DFT results

r2SCAN meta-GGA predicts that ScAl3 intermetallic [R-3m] has a minimum Al–Al interatomic distance of 2.76 Å and a minimum Sc–Al interatomic distance of 2.87 Å. r2SCAN meta-GGA predicts that the rubidium sodium magnesium oxide RbNaMgO2 [C2/c] has a minimum Mg–O interatomic distance of 1.98 Å, a minimum Na–O interatomic distance of 2.29 Å and a minimum Rb–Na interatomic distance of 2.94 Å. r2SCAN meta-GGA gives the calcium platinum germanide CaPt4Ge12 [Im-3] a minimum Pt–Ge interatomic distance of 2.50 Å and a minimum Ca–Ge interatomic distance of 3.32 Å. r2SCAN meta-GGA gives BaIrAl3 intermetallic [Imma] a minimum Ir–Al interatomic distance of 2.45 Å and a minimum Ba–Al interatomic distance of 3.43 Å. r2SCAN meta-GGA predicts that AgYTe2O8 [I-4] has a minimum Te–O interatomic distance of 1.83 Å, a minimum Y–O interatomic distance of 2.36 Å and a minimum Ag–O interatomic distance of 2.47 Å. r²SCAN+rVV10 predicts that Y8Si3Te3Se [R-3m] has a minimum Y–Si interatomic distance of 2.84 Å, a minimum Y–Se interatomic distance of 2.96 Å and a minimum Y–Te interatomic distance of 3.10 Å. r²SCAN+rVV10 predicts that the rubidium protactinium uranium telluride Rb2PaUTe4 [P2/m] has a minimum Pa–Te interatomic distance of 3.14 Å, a minimum U–Te interatomic distance of 3.17 Å and a minimum Rb–Te interatomic distance of 3.59 Å. r²SCAN+rVV10 gives the manganese tin sulfide MnSnS3 [Pnma] a minimum Mn–S interatomic distance of 2.34 Å and a minimum Sn–S interatomic distance of 2.58 Å. r2SCAN meta-GGA gives La2CuIn2 intermetallic [C2/m] a minimum Cu–In interatomic distance of 2.71 Å, a minimum La–Cu interatomic distance of 3.29 Å and a minimum La–In interatomic distance of 3.30 Å. r²SCAN+rVV10 gives Cs3As2S4 [C2/c] a minimum As–S interatomic distance of 2.18 Å and a minimum Cs–S interatomic distance of 3.50 Å. r²SCAN+rVV10 predicts that Au2CuGeTe4 [I-4] has a minimum Cu–Te interatomic distance of 2.53 Å, a minimum Ge–Te interatomic distance of 2.64 Å and a minimum Au–Te interatomic distance of 2.69 Å. r²SCAN+rVV10 gives Ag3Br2Cl3 [Cm] a minimum Ag–Cl interatomic distance of 2.47 Å and a minimum Ag–Br interatomic distance of 2.59 Å. r2SCAN meta-GGA predicts that CaPdPtGa2 intermetallic [I-4m2] has a minimum Pd–Ga interatomic distance of 2.50 Å, a minimum Pt–Ga interatomic distance of 2.50 Å and a minimum Ca–Ga interatomic distance of 3.22 Å. r2SCAN meta-GGA gives SrPdAl9 intermetallic [P63/mmc] a minimum Pd–Al interatomic distance of 2.57 Å and a minimum Sr–Al interatomic distance of 3.39 Å. r²SCAN+rVV10 gives the barium iron uranium sulfide Ba2FeUS5 [Cmc21] a minimum Fe–S interatomic distance of 2.24 Å, a minimum U–S interatomic distance of 2.64 Å and a minimum Ba–S interatomic distance of 3.09 Å. r2SCAN meta-GGA predicts that CeCuSn intermetallic [P63/mmc] has a minimum Cu–Sn interatomic distance of 2.62 Å and a minimum Ce–Cu interatomic distance of 3.33 Å.